orthorhombic La₅Ge₄ (space group Pnma) / r²SCAN / distance to the convex hull 13 meV atom⁻¹ / cohesive energy 4.86 eV atom⁻¹ / DOS(E_F) 0.29 per eV per atom / band-structure Sommerfeld coefficient γ_band 6.21 mJ/(mol K²) / mass per unit volume 6.27 g/cm3
tetragonal Ti₃RhGa₂ (space group P4/mmm) / r²SCAN / distance to the convex hull 69 meV atom⁻¹ / cohesive energy 4.78 eV atom⁻¹ / DOS(E_F) 0.67 per eV per atom / band-structure Sommerfeld coefficient γ_band 9.54 mJ/(mol K²) / mass per unit volume 6.96 g/cm3
orthorhombic Ag₂Te₂O₇ (space group Imma) / r²SCAN / distance to the convex hull 0.0 meV atom⁻¹ / cohesive energy 3.51 eV atom⁻¹ / DOS(E_F) 0.09 per eV per atom / band-structure Sommerfeld coefficient γ_band 2.4 mJ/(mol K²) / mass per unit volume 6.84 g/cm3 / formation energy with SOC -0.757 eV atom⁻¹
tetragonal Mg₃TiPt₁₂ (space group P4/mmm) / r²SCAN / distance to the convex hull 3 meV atom⁻¹ / cohesive energy 5.60 eV atom⁻¹ / DOS(E_F) 0.76 per eV per atom / band-structure Sommerfeld coefficient γ_band 28.8 mJ/(mol K²) / mass per unit volume 16.91 g/cm3 / formation energy with SOC -0.694 eV atom⁻¹
VCr (space group Pm-3m) / LDA / direction-averaged CLTE at room temperature 6.756 ppm/°C / average Grüneisen parameter at room temperature 1.605 / C_p(300 K) 45.58 J/(mol K) / standard entropy at 298.15 K 46.82 J/(mol K)
La2Pd4Si3P (space group P4mm) / r²SCAN / distance to the convex hull 39 meV atom⁻¹ / cohesive energy 5.17 eV atom⁻¹ / DOS(E_F) 0.43 per eV per atom / band-structure Sommerfeld coefficient γ_band 10.2 mJ/(mol K²) / mass per unit volume 7.50 g/cm3
amorphous Ge15Te85 / r²SCAN+rVV10 (remark: a learned potential made the glass) / vibrational entropy at 300 K 6.01 k_B per atom / ZPVE 17.9 meV atom⁻¹
orthorhombic SrAg₂SiSe₄ (space group I222) / r²SCAN+rVV10 / entropy of lattice vibrations at 50 K 65.6 J/(mol K) / entropy of lattice vibrations at 100 K 148.0 J/(mol K) / entropy of lattice vibrations at 200 K 260.0 J/(mol K) / entropy of lattice vibrations at 298 K 332.8 J/(mol K) / entropy of lattice vibrations at 600 K 468.0 J/(mol K) / entropy of lattice vibrations at 1000 K 568.8 J/(mol K)